Computed values

Sc2TeO6 (P321) by r²SCAN+D4 -> cell volume V 317.2 Å³, number of atoms in the cell 27
NbVO5 (P4/nmm) by r2SCAN meta-GGA -> cell volume V 187.5 Å³, number of formula units Z 2
MgAg2In (Fm-3m) by DFT-LDA -> volume of the unit cell (Z = 4) 280.6 Å³, volume per atom 17.54 Å³
InGaAs2 (P3m1) by HSE06 hybrid DFT -> unit cell volume 102.9 Å³, number of atoms in the cell 4
In2Ga5P4As3 (Cm) by PET-OMAD-S (machine-learned potential) -> conventional cell volume 632.6 Å³, number of formula units Z 2
Ti2ReOs (Fm-3m) by r²SCAN+rVV10 -> conventional cell volume 234.4 Å³, number of formula units Z 4
Y2PdPt (Fm-3m) by r2SCAN meta-GGA -> unit-cell volume (16 atoms) 339.5 Å³, volume per atom 21.22 Å³
SrPd2SiP (I4mm) by r2SCAN meta-GGA -> volume of the unit cell 179.7 Å³, number of formula units Z 2